Simulation summary

We ran r²SCAN+U on FePd3O6 (Cmmm) and found that its bulk modulus divided by modulus of rigidity is 2.88, its longitudinal sound velocity is 6.45 km/s, its transverse acoustic velocity is 3.14 km/s, its average acoustic velocity is 3.53 km/s, its Debye temperature is 473 K and its theoretical minimum κ_L is 1.4 W/m·K.
We ran r²SCAN on monoclinic Zn2Pd3Sc2 (C2/m) and found that its CIELAB lightness L* is 75, its CIELAB a* is 5, its CIE b* is 12 and its CIELAB chroma is 13.
We ran r²SCAN+rVV10 on GaAl2As3 (I-4m2) and found that its volume per atom is 22.7 Å^3/atom.
When rhombohedral Au3Pd3Zr2 (R32) is calculated with r²SCAN, the ω_p is 4.01 eV, the Fermi-surface rms average of v_F is 5.46 ×10⁵ m/s, the resistivity–mean free path product (ρλ) is 18.1 ×10⁻¹⁶ Ω m², the minimum plasma frequency is 4.00 eV, the maximum plasma frequency is 4.04 eV and the electrical resistivity times electron mean free path (ρ·λ) for transport along the best axis is 17.9 ×10⁻¹⁶ Ω m².
We ran PBEsol on a C-for-N substitution (next to 3 V and 3 Zr) in trigonal VTiZrN3 (P3m1) (8.33% C-doped) (remark: doubtful: the cells may differ in a second way, such as a distortion that only some of them made, so their differences needn't come from the stated change) and found that its DOS within ~0.4 eV of E_F is 0.474 states/eV per atom.
We ran r²SCAN on NaPdZn (Imma) and found that its density is 6.21 g/cc, its decomposition energy ΔE_d (compound minus competing phases) is 60 meV per atom, its E_coh is 2.55 eV/atom and its density of states at the Fermi level is 0.27 per eV per atom.
We ran r²SCAN on triclinic Si3As4O12 (P1) and found that its ΔH_f is -2.06 eV/atom.
We ran r²SCAN+rVV10 on monoclinic WB2O6 (C2/m) and found that its main component V_zz of the EFG tensor at W is 13.4 ×10²¹ V/m², its W quadrupolar asymmetry parameter η_Q is 0.15, its main component V_zz of the EFG tensor at B is 2.63 ×10²¹ V/m², its B quadrupolar asymmetry parameter η_Q is 0.04, its magnitude of the B quadrupole coupling constant is 2.58 MHz and its highest B NQR frequency is 1.29 MHz.
We ran r²SCAN on InGa5B2P8 (R3m) (on the lattice of InGa5B2As8) and found that its lowest Γ-point phonon frequency excluding acoustic modes (imaginary reported as negative) is 40.50 cm-1.
We ran r²SCAN+rVV10 on B2 YAg(100) on cubic ScPd3(100) and found that its ideal work of separation (W_sep) is 3.81 J m⁻², its minimum interfacial distance is 2.54 Å and its contact potential difference Φ(YAg) − Φ(ScPd3) is -1.30 eV.
When trigonal Zn3Fe2 (P-3m1) is calculated with WC, the DOS within ~0.2 eV of E_F is 0.741 states/eV per atom, the spin polarization ratio near the Fermi energy is -41.60 % and the maximum local spin moment is 2.085 Bohr magnetons.
When an interstitial H atom in rhombohedral ordered Mg0.8Hg0.2S (R3m) (at the defect's most favorable μ limit) is calculated with r²SCAN with HSE06 band edges, the defect formation energy at mid-gap is 1.21 eV.
We ran LDA on tetragonal Al2In2SbAs3 (P-4m2) and found that its lowest Γ-point phonon frequency excluding acoustic modes (imaginary reported as negative) is 36.17 cm-1.
We ran r²SCAN on a neutral vacant Ba site (9-fold site) in trigonal Cu2Mg2Ba3Sb4 (P-3m1) (44-site supercell, all Δμ = 0 relative to the elemental phases) and found that its defect formation energy is 4.29 eV.
When monoclinic VAlCe2O6 (P21/c) is calculated with r²SCAN+U (remark: the magnetic order is undecided), the largest atomic magnetic moment is 1.50 Bohr magnetons, the μ_0M is 0.41 T and the magnetic energy difference ΔE = E_other − E_FM (lowest-energy other order) is 1 meV per magnetic atom.
We ran r²SCAN on monoclinic Nb3Na2Cl9 (C2/m) and found that its energy separation ΔE to the next valence band is 0.92 eV.
We ran r²SCAN with HSE06 band edges on a vacant Cu site in monoclinic CdCu2GeTeS3 (Cm) (at the defect's most favorable μ limit) and found that its formation energy (charge 0, Fermi level at VBM) is 0.63 eV and its formation energy (charge -1, Fermi level at VBM) is 0.68 eV.
When orthorhombic Ba5Sb4 (Cmce) is calculated with r²SCAN+rVV10 shifted to the HSE06 gap, the theoretical absorption onset energy minus bandgap is 0.47 eV, the E_onset (direct absorption, α = 10/μm) is 1.70 eV, the direct contribution to the absorption coefficient at 589 nm is 19 per μm and the ideal solar cell efficiency for a 0.5 μm thick absorber with direct absorption only is 16.5 %.
We ran Ziman's formula (on r²SCAN's electron-phonon coupling, with PBEsol's spin-orbit correction) on hexagonal AlPtHf (P-62m) and found that its phonon-limited TCR at 300 K is 0.355 % per K.
When half-Heusler IrTiAs (pressure: 4 GPa) is calculated with r²SCAN, the lowest Γ-point phonon frequency excluding acoustic modes (imaginary reported as negative) is 209.2 cm-1.
We ran r²SCAN+rVV10 on orthorhombic Bi3Ho5 (Pnma) and found that its ΔH_f is -0.85 eV/atom.
We ran HSE06 on hexagonal AlAgO2 (P63/mmc) (+2% [0001] uniaxial strain) and found that its theoretical lowest direct band-gap energy E_dir is 3.710 eV.
When the 193Ir Mössbauer spectrum of ScIrSn (P63/mmc) is calculated with r²SCAN, the Ir isomer shift relative to Ir metal is 0.27 mm/s.
We ran HSE06 on a (001)-oriented surface of monoclinic TiBaS4 (C2/c) (11.1 Å slab) and found that its surface IP is 5.77 eV.